r2SCAN with the gap of HSE06, with independent particles run on Cu2MgSiSe4 (space group I-42m) finished: film extinction coefficient at 248 nm = 1.44, film refractive index at 248 nm = 2.56
r2SCAN with the gap of HSE06, with independent particles run on BaCa2PN (space group #194) finished: film extinction coefficient at 248 nm = 2.14, film refractive index at 248 nm = 2.45
r2SCAN with the gap of HSE06, with independent particles run on SrLaCuGaO5 (space group #9) finished: film extinction coefficient at 248 nm = 0.40, film refractive index at 248 nm = 1.69
r2SCAN+rVV10, with independent particles run on PtSbTe (space group #198) finished: film extinction coefficient at 248 nm = 2.42, film refractive index at 248 nm = 1.76